formula; space group; method; result
Nb₂NSe₂; P6₃mc; r²SCAN+rVV10; volume of the unit cell (10 atoms) 169.4 Å³
IrNi; Pm-3m; PET-OMat-S (machine-learned potential); "unit cell volume 25.21 Å³; number of formula units Z 1; volume per atom 12.61 Å³"